## LaO6Ta2 (Cmmm, #65)
r2SCAN results
unit cell volume: 498.2 Å³
number of formula units Z: 4

## BRe3 (Cmcm, #63)
AM05 results
unit cell volume (16 atoms): 194.5 Å³